{"compound": "Tl2PbZrS4", "space_group": "#15", "system": "holes", "method": "HSE06 with spin–orbit coupling", "Seebeck coefficient at 900 K (doping 1e+18 per cm³) [μV/K]": 536, "Seebeck coefficient at 900 K (doping 1e+19 per cm³) [μV/K]": 341, "Seebeck coefficient at 900 K (doping 1e+20 per cm³) [μV/K]": 171, "Seebeck coefficient at 900 K (doping 1e+21 per cm³) [μV/K]": 84}
{"compound": "TaSe3", "space_group": "#11", "system": "electrons", "method": "HSE06 with spin–orbit coupling", "Seebeck coefficient at 900 K (doping 1e+18 per cm³) [μV/K]": 2, "Seebeck coefficient at 900 K (doping 1e+19 per cm³) [μV/K]": 0, "Seebeck coefficient at 900 K (doping 1e+20 per cm³) [μV/K]": -22, "Seebeck coefficient at 900 K (doping 1e+21 per cm³) [μV/K]": -29}